compound  symmetry  system  theory  result
Cr3Mo3Sn2  R-3  fixed V3Mo3Sn2 cell  r²SCAN  average nearest-neighbor distance 2.546 angstrom; ⟨d⟩ from the Cr site to its 14 NNs 2.902 angstrom
Bi3AsTe6  R3m  -  HSE06 + spin-orbit coupling  thermopower of the undoped material at 300 K assuming DOS-proportional scattering -157 μV/K; thermopower of the undoped material at 600 K assuming DOS-proportional scattering -86 μV/K; thermopower of the undoped material at 900 K assuming DOS-proportional scattering -70 μV/K